Computed values

InGaAl3O8 (space group #8) by PBEsol => unit cell volume (Z = 2) 269.7 Å³
orthorhombic potassium niobate by revTPSS => unit cell volume (Z = 2) 131.5 Å³
indium(III) chloride (space group #194) by rev-vdW-DF2 => unit cell volume (Z = 2) 240.6 Å³
NiS (space group Fm-3m) by r2SCAN => unit cell volume (8 atoms) 104.3 Å³, volume per atom 13.04 Å³
Ba2Cu (space group #12) by PET-MAD-S 1.6 (machine-learned potential) => unit cell volume (6 atoms) 240.4 Å³, volume per atom 40.06 Å³
Sn4Se3S (space group #166) by r²SCAN+rVV10 => unit cell volume (hexagonal axes) 1348 Å³, number of formula units Z 6
BeCd3SeTe3 (space group #38) by r2SCAN => unit cell volume 484.1 Å³, number of formula units Z 2, volume per atom 30.26 Å³
In3Ga2Sb5 (space group I-4m2) by PBEsol => unit cell volume 643.4 Å³, number of atoms in the cell 20
Ge3SiC4 (space group #6) by r2SCAN => unit cell volume 97.37 Å³, number of atoms in the cell 8
GeSiC2 (space group R3m) by optB88-vdW => unit cell volume (hexagonal axes) 143.5 Å³, number of formula units Z 3
BaSrCa2Zn4Sn4 (space group #12) by PET-MAD-S 1.6 (machine-learned potential) => unit cell volume 655.5 Å³, number of atoms in the cell 24, volume per atom 27.31 Å³
MoCu2Al (space group #194) by SevenNet-0 (machine-learned potential) => unit cell volume 111.9 Å³, number of formula units Z 2, volume per atom 13.99 Å³
KCdIrH6 (space group #216) by r2SCAN => unit cell volume 386.1 Å³, number of atoms in the cell 36, volume per atom 10.72 Å³
TaRu3RhAl3 (space group #38) by BLYP => unit cell volume 235.7 Å³, number of atoms in the cell 16
Ni12Ge2AlSi (space group I4/mmm) by MACE-MPA-0 (machine-learned potential) => unit cell volume (Z = 2) 359.1 Å³
Mg2PbHgTe4 (space group #156) by LDA => unit cell volume 281.2 Å³, number of atoms in the cell 8